First-principles data

Calculations on Fe₂₀Ti₃B₆ (#225) with r²SCAN yield a volume of the conventional unit cell (Z = 4) of 1235 Å³.
Calculations on Ni₂BaAs₂ (#12) with PET-OMat-S (machine-learned potential) yield a volume of the conventional unit cell of 204.1 Å³ and a number of formula units Z of 2.
With SevenNet-0 (machine-learned potential), we obtain for La₂Pd₂PBiO₂ (#99) (remark: doubtful: it relaxed to a cell whose proportions differ from the given one's by over 8%) a volume of the conventional unit cell (Z = 1) of 166.6 Å³.
With r²SCAN, we obtain for GaTlO₃ (#194) a volume of the conventional unit cell (Z = 2) of 123.2 Å³.
Calculations on In₄NAs₂P (#156) with BEEF-vdW yield a volume of the conventional unit cell (8 atoms) of 205.5 Å³.
With GGA-PBEsol, we obtain for IrMn₇ (#139) (remark: doubtful) a volume of the conventional unit cell (16 atoms) of 180.1 Å³ and a volume per atom of 11.25 Å³.
Calculations on Ra4GdMn3O12 (R-3m) with r²SCAN+U yield a volume of the conventional unit cell (hexagonal axes) of 876.0 Å³, a number of formula units Z of 3 and a volume per atom of 14.60 Å³.
Calculations on Ge₃Sc₂Se₂Te₄ (#160) with optPBE-vdW yield a volume of the conventional unit cell (hexagonal axes) of 937.6 Å³ and a number of formula units Z of 3.
Calculations on TiSnPb₂O₆ (#38) with MACE-MPA-0 (machine-learned potential) yield a volume of the conventional unit cell of 275.1 Å³, a number of formula units Z of 2 and a volume per atom of 13.76 Å³.
Calculations on Zn₃Sc₆CdMg₂ (#65) with r²SCAN yield a volume of the conventional unit cell (24 atoms) of 493.2 Å³ and a volume per atom of 20.55 Å³.
With r²SCAN, we obtain for HfGa₂Se₄ (#160) a volume of the conventional unit cell (hexagonal axes) of 546.4 Å³ and a number of atoms in the cell of 21.
Calculations on Ga₂BP₃ (#36) with PET-OMAD-S (machine-learned potential) yield a volume of the conventional unit cell of 401.1 Å³ and a number of atoms in the cell of 24.